| Formula | Space group | System | Method | Remark | Result |
|---|---|---|---|---|---|
| CaScZn4 | Pmmm, No. 47 | under biaxial strain of +2% in the (001) plane, other dimensions fixed | HSE | - | density of states within about 0.2 eV of the Fermi level 0.469 states/eV per atom; energy relative to the unstrained cell 6.465 meV/atom; mean in-plane stress, positive in tension 2.516 GPa |
| BaGe2Rh3 | P6/mmm, No. 191 | - | LDA | doubtful: the k-mesh, or the interpolation on it, may be too coarse | density of states within about 0.2 eV of the Fermi level 0.278 states/eV per atom |
| W | Ibam, No. 72 | - | HSE | - | density of states within about 0.2 eV of the Fermi level 0.691 states/eV per atom |
| AlCaIn | P-62m, No. 189 | - | rSCAN | doubtful | density of states within about 0.2 eV of the Fermi level 0.363 states/eV per atom |